Simulation summary

Ga6AgCuSc4 (Fmm2, No. 42) by AM05 (remark: doubtful: it includes the strain energy of another functional's geometry) => enthalpy of formation -0.6 eV/atom
GaAlRu3W (I4/mmm, No. 139) by optB88-vdW (remark: doubtful: it includes the strain energy of another functional's geometry) => enthalpy of formation -0.3 eV/atom
PbGeSe2 (P4/nmm, No. 129) by GAM => enthalpy of formation -0.3 eV/atom
Al3Ru2Ni (Pmma, No. 51) by r²SCAN => enthalpy of formation -0.8 eV/atom